Computed values

When orpiment (As2S3) (temperature: 600, bands: hse06, doping: 21) is calculated with Boltzmann transport with scattering in proportion to the density of states (r2SCAN's bands fitted to HSE06's, with spin-orbit coupling), the Seebeck coefficient with 10²¹ electrons per cm³ at 600 K, with scattering in proportion to the density of states is -122 μV/K and the Seebeck coefficient with 10²¹ holes per cm³ at 600 K, with scattering in proportion to the density of states is 37 μV/K.